Simulation summary

DFT (PBE) predicts that Rh2FeLi2C2 in Pbam, No. 55 has a volume of the conventional unit cell of 139.2 Å³ and a number of formula units Z of 2. EAM (force field) predicts that Co2Fe in P-3m1, No. 164 has a volume of the conventional unit cell of 33.71 Å³ and a number of formula units Z of 1. r2SCAN+U gives ZnNi2O4 in I41/a a volume of the conventional unit cell of 275.2 Å³ and a number of atoms in the cell of 28. r2SCAN+rVV10 gives SnLiBr3 in Cm, No. 8 a volume of the conventional unit cell of 296.0 Å³ and a number of formula units Z of 2.